First-principles data

Formula  Symmetry  Case  Theory  Longest Nb–neighbour distance in the first coordination sphere [angstrom]  Average transverse strain [%]
Mo1 Nb1 W4  C2/m, No. 12  -3% uniaxial strain along [010]  r2SCAN  2.803  1.022